Calculated properties

Calculations on BiSr₃NaO₆ (R-3c) with r2SCAN yield a vibrational contribution to the free energy at 50 K of 49 meV per atom, a vibrational contribution to the free energy at 100 K of 47 meV per atom, a vibrational contribution to the free energy at 200 K of 34 meV per atom, a vibrational contribution to the free energy at 298 K of 12 meV per atom, a vibrational contribution to the free energy at 600 K of -95 meV per atom and a vibrational contribution to the free energy at 1000 K of -294 meV per atom.